Computed values

Compound  Space group  Functional  Remark  Result
EuIrIn2  Cmcm  r2SCAN  -  unit cell volume 367.8 Å³; number of atoms in the cell 16; volume per atom 22.99 Å³
rhombohedral silver bismuth selenide  -  PBEsol  -  unit cell volume (hexagonal axes) 284.8 Å³; number of formula units Z 3
Cs2PdHgI6  I4/mmm  SevenNet-0 (machine-learned potential)  -  unit cell volume 906.0 Å³; number of atoms in the cell 20
BiMgAsIBr  R3m  HSE06+D3  -  unit cell volume (hexagonal axes) 882.3 Å³; number of formula units Z 6
NiV2S4  C2/m  optB88-vdW  -  unit cell volume (Z = 2) 208.5 Å³
Ba4SrF10  I4/m  r2SCAN  -  unit cell volume 571.5 Å³; number of formula units Z 2
TiAlRu  Pmma  r2SCAN+D3(BJ)-ATM  -  unit cell volume (Z = 8) 356.7 Å³
Fe3Co3Pt2  Pmm2  MACE-MPA-0 (machine-learned potential)  -  unit cell volume (Z = 1) 103.7 Å³
pyrite-type nickel disulfide  Pa-3  PET-OMat-S (machine-learned potential)  -  unit cell volume 177.1 Å³; number of formula units Z 4
Mg2In3GaO8  R-3m  r2SCAN  -  unit cell volume (hexagonal axes) 511.6 Å³; number of formula units Z 3
CaCd3O4  Pm-3m  HSE06  -  unit cell volume 105.4 Å³; number of atoms in the cell 8
GeAsSe  Pnna  r2SCAN+D3(BJ)  -  unit cell volume (Z = 8) 616.4 Å³
CaMnAgGe2  F222  r2SCAN+rVV10  -  unit cell volume 391.0 Å³; number of formula units Z 4
rock salt zirconium nitride  Fm-3m  CHGNet 0.3.0 (machine-learned potential)  -  unit cell volume (Z = 4) 98.27 Å³
Sc2TaNbO8  C2  SevenNet-0 (machine-learned potential)  -  unit cell volume (24 atoms) 274.5 Å³
CdGaAlSe3Te  P1  vdW-DF3-opt2  -  unit cell volume 191.5 Å³; number of formula units Z 1
AuTlBr4  C2/m  r2SCAN+rVV10  -  unit cell volume 390.6 Å³; number of formula units Z 2
Li2Fe(SO4)2  C2  r2SCAN  -  unit cell volume (26 atoms) 286.0 Å³
LaRhGe  Pnma  r2SCAN  -  unit cell volume 245.0 Å³; number of formula units Z 4
TaPd  Pmma  r2SCAN  -  unit cell volume 64.59 Å³; number of atoms in the cell 4
Hf2ZrGeO8  I-42m  PET-OMat-S (machine-learned potential)  -  unit cell volume 266.0 Å³; number of formula units Z 2
Fe3WO6  P1  r2SCAN+U  -  unit cell volume (Z = 1) 110.8 Å³
Fe2Pd  Fd-3m  HSE06  doubtful  unit cell volume (24 atoms) 322.5 Å³; volume per atom 13.44 Å³
Mn3O4  I41/amd  optB88-vdW  -  unit cell volume (Z = 4) 311.4 Å³